Calculated properties

Ba3AsBr3 (Pm-3m)
functional: optB88-vdW
mean atomic volume: 40.2 Å³ per atom